Computed values

formula, space group, case, theory, remark, result
Sr2TiO3F2, P4/nmm, "N on O's site, site 4f at 0.75 0.25 0.29, in the growth that favours it most", r²SCAN with HSE06 band edges, further charges may be stable, formation energy with Fermi level at valence band top (charge 0) 1.87 eV; formation energy with Fermi level at valence band top (charge -1) 3.72 eV
Sc4GeTe2S, P2/m, -, r2SCAN, -, interband ε2 (3 eV) 8.2; interband ε2 (5 eV) 7.2